First-principles data

r²SCAN predicts that TmRuGe in Pnma, no. 62 has an energy below which phonons contribute half of the electrical resistivity at 77 K of 12 meV.
r²SCAN gives TmNi4P2 in P42/mnm an energy below which phonons contribute half of the electrical resistivity at 77 K of 18 meV.
r²SCAN gives half-Heusler MgPdSb in F-43m, no. 216 an energy below which phonons contribute half of the electrical resistivity at 77 K of 12 meV.
PBEsol + SOC predicts that CuAu3 in Pm-3m, no. 221 has an energy below which phonons contribute half of the electrical resistivity at 77 K of 8.9 meV.
r²SCAN predicts that Ti2MnRh2CuGa2 in P-4m2, no. 115 has an energy below which phonons contribute half of the electrical resistivity at 77 K of 14 meV.
PBEsol + SOC gives NiAs-type ScTe an energy below which phonons contribute half of the electrical resistivity at 77 K of 9.9 meV.
r²SCAN predicts that ScNiCu in Cmcm has an energy below which phonons contribute half of the electrical resistivity at 77 K of 14 meV.
PBEsol + SOC predicts that HfTe3 in P21/m, no. 11 has an energy below which phonons contribute half of the electrical resistivity at 77 K of 10 meV.
r²SCAN predicts that CoNiSi4 in R-3m, no. 166 has an energy below which phonons contribute half of the electrical resistivity at 77 K of 18 meV.
r²SCAN gives TaW3 in P2/m, no. 10 an energy below which phonons contribute half of the electrical resistivity at 77 K of 19 meV.
PBEsol + SOC gives CrB-type ThRu an energy below which phonons contribute half of the electrical resistivity at 77 K of 11 meV.
r²SCAN predicts that YPtIn in P-62m has an energy below which phonons contribute half of the electrical resistivity at 77 K of 11 meV.
PBEsol + SOC predicts that MoSi2-type Hf2Cu in I4/mmm has an energy below which phonons contribute half of the electrical resistivity at 77 K of 11 meV.
r²SCAN gives Y3Pd5 in Cmcm, no. 63 an energy below which phonons contribute half of the electrical resistivity at 77 K of 8.6 meV.
r²SCAN gives Mo3NiB3 in Cmcm an energy below which phonons contribute half of the electrical resistivity at 77 K of 24 meV.
r²SCAN predicts that Zr3ZnO in Cmcm, no. 63 has an energy below which phonons contribute half of the electrical resistivity at 77 K of 15 meV.
r²SCAN predicts that ordered Mg0.75Zn0.25Pd in I4/mmm, no. 139 has an energy below which phonons contribute half of the electrical resistivity at 77 K of 12 meV.
r²SCAN predicts that LaCu2Ge2 in I4/mmm, no. 139 has an energy below which phonons contribute half of the electrical resistivity at 77 K of 9.7 meV.
r²SCAN predicts that LaPdTl in P-62m, no. 189 has an energy below which phonons contribute half of the electrical resistivity at 77 K of 8.3 meV.
PBEsol + SOC predicts that SrPtSb in P-6m2 has an energy below which phonons contribute half of the electrical resistivity at 77 K of 6.8 meV.
r²SCAN gives LaNi2GeAs in P4/nmm, no. 129 an energy below which phonons contribute half of the electrical resistivity at 77 K of 9.8 meV.